Simulation summary

Crystal; Space group; Functional; Result
magnesium cadmium zinc oxide MgCdZnO3; P3m1, trigonal; r2SCAN; unit cell volume (6 atoms) 64.21 Å³
Pt2Cu2ZnGa2; C2/m; r2SCAN; "unit cell volume 192.9 Å³; number of atoms in the cell 14"
intermetallic CaEuHg; Pnma, orthorhombic; PBE+U; unit cell volume (Z = 4) 413.2 Å³
vanadium molybdenum nitride VMoN2; P-3m1, trigonal; revTPSS; "unit cell volume 37.27 Å³; number of atoms in the cell 4"